First-principles data

N12 run on Se4SnZn2 (I-4, no. 82) (remark: doubtful) finished: direction-averaged optical dielectric constant = 7.948, n_avg (long-wavelength limit, mean over directions) = 2.819
vdW-DF run on Ir3Zn (I4/mmm, no. 139), (100) facet, 9.6 Å thick finished: electronic DOS in a window of about ±0.2 eV centered on the Fermi energy = 0.995 states/eV per atom